{"compound": "Al5Si3", "space_group": "Pmma", "method": "r2SCAN, from the Fermi surface", "direction-averaged plasma frequency [eV]": 5.90}
{"compound": "AlB", "space_group": "R-3m", "method": "r2SCAN, from the Fermi surface", "direction-averaged plasma frequency [eV]": 9.80}
{"compound": "tetragonal Ca2PdGa7", "space_group": "P-4m2", "method": "r2SCAN, from the Fermi surface", "direction-averaged plasma frequency [eV]": 5.00}
{"compound": "Ba6Bi6O17", "space_group": "Immm", "method": "r2SCAN, from the Fermi surface", "direction-averaged plasma frequency [eV]": 1.80}
{"compound": "MgSc3CrZr3N8", "space_group": "R-3m", "method": "r2SCAN, from the Fermi surface", "direction-averaged plasma frequency [eV]": 4.39}
{"compound": "RbBiInF6", "space_group": "F-43m", "method": "r2SCAN, from the Fermi surface", "direction-averaged plasma frequency [eV]": 2.41}
{"compound": "cubic In3S4", "space_group": "Fd-3m", "method": "r2SCAN+rVV10, from the Fermi surface", "direction-averaged plasma frequency [eV]": 3.64}
{"compound": "tetragonal Ba3Nb2S7", "space_group": "I4/mmm", "method": "r2SCAN, from the Fermi surface", "direction-averaged plasma frequency [eV]": 2.95}
{"compound": "full-Heusler YPd2Sb", "method": "r2SCAN, from the Fermi surface", "direction-averaged plasma frequency [eV]": 3.53}